Calculated properties

## Zn10Ni3O16 (C2/m), temperature: 300
Boltzmann equation in r²SCAN+U results
mean relative phonon linewidth at 300 K (r2SCAN+U): 4.3 %
proportion of κ_lat carried by intermode tunnelling at 300 K calculated with r2SCAN+U: 34 %